Task: estimate the r2SCAN result for MgGaAl6 (Amm2).
Answer: ε2 at 3 eV excluding the intraband (Drude) term 6.9 and ε2 at 5 eV excluding the intraband (Drude) term 1.3

Task: estimate the r2SCAN result for V4P3 (Cmcm).
Answer: shortest V–P bond length 2.34 Å

Q: What does r2SCAN give for Na₆GaAs₃ (P1̄, triclinic)?
A: The hole effective mass mh* at 4° from [100] is 1.2 m_e, the hole effective mass at 9° from the normal to the ac plane is 2.5 m_e and the out-of-plane hole effective mass (⊥ ab) is 37 m_e.

Q: What does MS0 give for CaFe₂B₂ (I4/mmm, tetragonal) (at 2 GPa)?
A: The atomic volume is 13.0 Å³/atom.

Q: What does PBEsol give for YSc₄Ir₅ (P4/mmm, tetragonal) (+0.8% biaxial strain in the (001) plane)?
A: The atomic volume is 17.0 Å³/atom.

Q: What does r2SCAN give for Li₆Np₂O₇ (P1̄, triclinic)?
A: The calculated band gap Eg is 1.34 eV.

Q: What does r²SCAN+rVV10 give for FrRb₂Ag₃P₂ (R3̄m, rhombohedral)?
A: The Fr-site Vzz is -11.8 ×10²¹ V/m², the francium electric field gradient (EFG) asymmetry parameter is 0.00, the Rb-site Vzz is 1.32 ×10²¹ V/m², the rubidium electric field gradient (EFG) asymmetry parameter is 0.00, the magnitude of CQ(Rb) is 4.25 MHz and the highest-frequency Rb NQR line is 2.12 MHz.

Q: What does r2SCAN give for Cs₂PtNpO₆ (I4/mmm, tetragonal)?
A: The electron effective mass in the ab plane is 1.4 m_e and the effective electron mass in the c direction is 45 m_e.

Q: What does r²SCAN+rVV10 give for PtSe₄ (P2₁/c, monoclinic) (at 300 K)?
A: The 50% thermal conductivity accumulation frequency at 100 nm grain size is 46 cm-1 and the 90% thermal conductivity accumulation frequency at 100 nm grain size is 122 cm-1.

Task: estimate the r²SCAN shifted to the HSE06 gap result for NdCrS₃ (Pnma, orthorhombic) (remark: 4f levels left out).
Answer: calculated E_onset − Eg 0.69 eV, direct absorption edge (α = 10 μm⁻¹) 2.18 eV, direct optical absorption coefficient α at λ = 589 nm 7.0 per μm and ideal solar conversion efficiency of a 0.5 micron thick PV cell without phonon-assisted absorption 17.3 %

Q: What does r2SCAN give for Sr₂Ag₃ZnIn₄ (P4̄m2, tetragonal)?
A: The Re(ε) at 633 nm is -13 and the imaginary part of the dielectric function at 633 nm is 14.

Q: What does r²SCAN+rVV10 give for LiBH₄·H₂O (P2₁/c, monoclinic)?
A: The vibrational Helmholtz energy A_vib at 50 K is 202 meV atom⁻¹, the vibrational Helmholtz energy A_vib at 100 K is 201 meV atom⁻¹, the vibrational Helmholtz energy A_vib at 200 K is 196 meV atom⁻¹, the vibrational Helmholtz energy A_vib at 298 K is 186 meV atom⁻¹, the vibrational Helmholtz energy A_vib at 600 K is 134 meV atom⁻¹ and the vibrational Helmholtz energy A_vib at 1000 K is 26 meV atom⁻¹.

Q: What does r2SCAN give for MnFeSi5 (P-1)?
A: The volumetric mass density is 4.54 g/cc, the decomposition energy ΔEd (compound minus competing phases) is 69 meV atom⁻¹, the cohesive energy is 4.62 eV per atom and the density of states at the Fermi level is 0.29 per eV per atom.

Task: estimate the r2SCAN result for Sr₄Ni₃As (Pmm2, orthorhombic).
Answer: atomic volume 26.4 Å³/atom

Q: What does r2SCAN give for NdPdGa (Pnma)?
A: The electrical resistivity at 300 K is 71.0 μΩ·cm.

Task: estimate the r2SCAN result for Au₄InSb (P2/c, monoclinic).
Answer: In-site Vzz -10.4 ×10²¹ V/m², indium electric field gradient (EFG) asymmetry parameter 0.79, magnitude of CQ(In) 194 MHz, highest-frequency In NQR line 30.6 MHz, Sb-site Vzz 7.24 ×10²¹ V/m² and antimony electric field gradient (EFG) asymmetry parameter 0.61

Q: What does HSE06 give for Sn₃As₂Te₂S₄ (R3̄m, rhombohedral)?
A: The calculated band gap Eg is 0.23 eV.

Task: estimate the r2SCAN result for MgZr₃NiIr₂Al₂ (Amm2, orthorhombic).
Answer: orbital-resolved DOS at EF for Zr 4d (eV⁻¹ per Zr atom) 0.72, orbital-resolved DOS at EF for Ni 3d (eV⁻¹ per Ni atom) 0.40, orbital-resolved DOS at EF for Ir 5d (eV⁻¹ per Ir atom) 0.36 and orbital-resolved DOS at EF for Al 3p (eV⁻¹ per Al atom) 0.43

Task: estimate the r²SCAN+rVV10 result for PtHfTeSe₆ (P2/m, monoclinic).
Answer: ΔHf -0.64 eV per atom

Task: estimate the r2SCAN result for AgCu₃F₉ (P2₁/m, monoclinic) (remark: metallic, and in good metals electrons carry most of the heat).
Answer: Pugh's ductility index (B/G) 2.07, speed of longitudinal sound waves 4.86 km s⁻¹, S-wave velocity VS 2.64 km s⁻¹, average sound velocity 2.94 km s⁻¹, T_Debye 383 K and minimum lattice thermal conductivity 1.1 W/m·K

Q: What does r2SCAN give for LaMgAsO (P4/nmm)?
A: The calculated band gap Eg is 1.75 eV.

Task: estimate the r²SCAN+rVV10 with HSE06 band edges result for Br on Se's site in As2Se3 (P-1) (site 2i at 0.32 0.78 0.89, in the growth that favours it most).
Answer: charge-state +1 formation energy (EF at the VB maximum) 0.62 eV, charge-state 0 formation energy (EF at the VB maximum) 1.45 eV and charge-state -1 formation energy (EF at the VB maximum) 2.55 eV

Q: What does MGGAC give for Ag₂B₂Te₃Se (C2, monoclinic)?
A: The hole eff. mass (directional harmonic avg.) is 0.294 m_e.

Task: estimate the r²SCAN+rVV10 result for GaSbI (C2/m, monoclinic).
Answer: calculated Eg^dir (with SOC) 0.83 eV